Calculated properties

- tetragonal Hg3BeTe4 in I-42m, Vac(Hg), 2a (0, 0, 0), allowed μi giving the lowest defect ΔHf: r²SCAN+rVV10 with HSE06 band edges defect formation energy with EF halfway between the VBM and CBM 0.60 eV
- hexagonal Ca2Mg2CuP3 in P6_3/mmc, 600 K: r²SCAN lattice thermal conductivity 2.6 W/m·K, lattice thermal conductivity κ_pure of isotopically pure material 2.6 W/m·K, lattice contribution to the thermal conductivity with 100 nm grains 2.2 W/m·K, thermal diffusivity due to phonons 1.3 mm²/s, isochoric volumetric heat capacity 2.00 MJ/(m³ K), mode-heat-capacity-weighted average anharmonic linewidth as a percentage of frequency 3.0
- orthorhombic Ca4MgSi2N6 in Fddd, Vac(Si): r²SCAN with HSE06 band edges number of unpaired electrons in the +2 charge state 0.00, number of unpaired electrons in the +1 charge state 1, number of unpaired electrons in the 0 charge state 0.00, number of unpaired electrons in the -1 charge state 1, number of unpaired electrons in the -2 charge state 0.00, number of unpaired electrons in the -3 charge state 1
- tetragonal Y2RuNi in P4/mmm: GGA-PBEsol electrical resistivity at 300 K 11 μΩ cm
- Tl2BiF5 in Immm: HSE computed lowest direct bandgap 4.74 eV, computed Eg (with SOC) 3.95 eV, computed lowest direct bandgap including spin-orbit interaction 3.96 eV
- monoclinic InZr2S4 (001) surface in P2/m: r²SCAN (remark: on (001), next to In) energy of dissociatively adsorbed NH3 with adjacent fragments, using the r²SCAN functional 1.06 eV
- rhombohedral Cu3VSSe3 in R3m: r²SCAN direction-averaged hole mass mh (harmonic mean) 0.597 m_0, arithmetic mean of the Voigt and Reuss shear moduli 24.84 GPa, polycrystalline Young's modulus (Hill) 62.17 GPa, C11 75.47 GPa, C12 24.68 GPa
- orthorhombic ScAlN2(010) [wurtzite (10-10)] with a cubic RuSi(110) overlayer: r²SCAN+rVV10 with HSE06 band edges hole barrier from RuSi into ScAlN2 2.36 eV, electron barrier from ScAlN2 into RuSi -1.15 eV
- tetragonal ordered Ba0.8Sr0.2O in I4/m: r²SCAN average Bader volume per Ba atom 24.7 Å³, average Bader volume per Sr atom 18.0 Å³, average Bader volume per O atom 17.6 Å³
- Fe2BiSbO8 in Immm, +2.4% uniaxial strain along [100]: r²SCAN net magnetization 0.0 μB/atom
- ThSi2 in P6/mmm: r²SCAN energy liberated by reaction with solid Al 0.01 eV per Al atom, relative mass increase Δm/m0 for the first Al uptake step 9.4 %
- orthorhombic CaTiO3 in Pnma: r²SCAN (remark: no self-trapped carrier was found) electron self-trapping energy 0.00 eV
- Mg15CoO16 in P4/mmm: r²SCAN+U (remark: without scattering by spins) BTE-calculated LTC along the a axis at room temperature using r2SCAN+U 34.64 W/m·K, κ_lat,b (300 K, BTE, r²SCAN+U) 34.64 W/m·K, lattice thermal conductivity along the c axis at room temperature (BTE, r2SCAN+U) 37.74 W/m·K, largest principal value of the r2SCAN+U BTE lattice thermal conductivity tensor at room temperature 37.74 W/m·K, average κL at room temperature without isotope scattering (r2SCAN+U, phonon BTE) 37.52 W/m·K
- ScZrPdZn in P4mm: r²SCAN formation enthalpy -0.6 eV per atom
- hexagonal Cm(OH)3 in P6_3/m: r²SCAN in-plane (ab) electron effective mass 0.52 m_0, electron effective mass along c 0.46 m_0
- cubic LaPd3(100) deposited on trigonal SrZn2P2(0001): r²SCAN+rVV10 shortest film–substrate distance 2.39 Å, potential step due to the interface dipole 0.31 eV
- Cs2LiPa2Se6 in C2/m: r²SCAN+rVV10 zz component of the Cs electric-field-gradient tensor in its principal axis system -11.8 ×10²¹ V/m², EFG asymmetry parameter η at the Cs site 0.13, Cs quadrupolar coupling magnitude 0.976 MHz, highest NQR transition frequency for Cs 0.209 MHz, zz component of the Li electric-field-gradient tensor in its principal axis system 0.022 ×10²¹ V/m², EFG asymmetry parameter η at the Li site 0.04
- orthorhombic europium diselenide in Immm: GGA-PBEsol DOS near EF (about ±0.4 eV) 1.652 states/eV per atom, spin polarisation in the vicinity of the Fermi level 86.06 %, maximum local spin moment 6.287 μ_B
- orthorhombic TbPt2Si (010) surface in Pnma, Pt-terminated, with TbSi beneath: r²SCAN isotropic surface stress f (tensile positive) -1.4 N/m
- triclinic C13H7ClF3NO2S in P-1: r²SCAN+rVV10 N 2p orbital occupancy per atom 1.9, occupied N 2p band center relative to the valence band maximum -7.97 eV, S 3p orbital occupancy per atom 3.8, occupied S 3p band center relative to the valence band maximum -2.68 eV, Cl 3p orbital occupancy per atom 5.1, occupied Cl 3p band center relative to the valence band maximum -2.91 eV
- scheelite-type scandium vanadate: r²SCAN frequency of the lowest Γ-point optical mode (negative values denote imaginary frequencies) 184.6 cm^-1, κl,avg (300 K) 5.357 W/m·K, κL (⊥ c, 300 K) 5.994 W/m·K, c-axis κ_lat at room temperature 4.082 W/m·K, isotopically pure lattice thermal conductivity κ_pure at room temperature, averaged over x, y and z 5.359 W/m·K
- tetragonal Nb2VRh in P4/mmm, ε_biax = +4.5% in the (001) plane: SG4 (remark: without LO-TO splitting) highest Γ-point phonon frequency 266 cm^-1
- cubic HoNiSb(110) with a cubic InSb(110) overlayer: r²SCAN+rVV10 with HSE06 band edges (remark: 4f levels left out) hole barrier from InSb into HoNiSb -0.30 eV, electron barrier from HoNiSb into InSb -0.62 eV
- rhombohedral CaHgO2 in R-3m, p-type transport: r²SCAN with spin–orbit coupling maximum power factor per unit relaxation time (PF/τ) for Seebeck magnitudes ≥ 100 μV/K at room temperature 9.1 ×10¹⁰ W/(m K² s)